Simulation summary

formula, space group, functional, result
rhombohedral CsTlPtCl₃Br₃, #160, DFT (PBEsol), volume of the conventional unit cell (hexagonal axes) 794.4 Å³; number of formula units Z 3
monoclinic CsLiPbSe₂, #12, PET-OMAD-S+D3(BJ) (machine-learned potential), volume of the conventional unit cell 620.0 Å³; number of formula units Z 4; volume per atom 31.00 Å³
monoclinic SrHfS₃, #11, r2SCAN meta-GGA, volume of the conventional unit cell (10 atoms) 239.8 Å³
Mo4Cu, P-1, r2SCAN meta-GGA, volume of the conventional unit cell 74.97 Å³; number of atoms in the cell 5; volume per atom 14.99 Å³